Compound  Symmetry  Case  Theory  Remark  Result
LiUN<sub>2</sub>(001) slab  I4<sub>1</sub>/amd  outermost layer N, subsurface LiU  r2SCAN  -  surface energy 0.86 J/m2
VOF<sub>2</sub> (vanadium(IV) oxyfluoride)  Cc  -  LDA  -  computed widest gap near the Fermi level 2.211 eV; computed gap between filled and empty levels 0.117 eV
KPuSnF<sub>6</sub>  P3  -  r2SCAN+U  -  volume 15.4 Å³/atom
Hf<sub>4</sub>MoS  C2/m  -  r2SCAN  -  mean Bader charge (Hf) 0.86 e; mean Bader charge (Mo) -1.70 e; mean Bader charge (S) -1.73 e
C<sub>4</sub>H<sub>8</sub>BF<sub>4</sub>LiO  P2<sub>1</sub>/c  -  r2SCAN+rVV10  -  density 1.62 g/cm³
PdAuS<sub>2</sub>  R-3m  -  r2SCAN  -  permittivity at 633 nm (ε1) 4.3; permittivity at 633 nm (ε2) 15
ilmenite-type TiSnO<sub>3</sub>  R-3  fluorine on the oxygen site (FO), in the growth regime where the defect forms most readily  r2SCAN+rVV10 with HSE06 band edges  further charges may be stable  formation energy with Fermi level at valence band top (charge +1) -0.48 eV; formation energy with Fermi level at valence band top (charge 0) 0.76 eV
ZnInSnN<sub>3</sub>  Cc  -  PET-OMAD-S (machine-learned potential)  -  volume 14.1 Å³/atom